Experimentally, Sc2MnIr5B2 (P4/mbm) has a saturation moment per atom of 0.12 μB (approximate).
Task: estimate the DFT-r2SCAN result for Sc2MnIr5B2 (P4/mbm).
Answer: net magnetization 0.0 μB per atom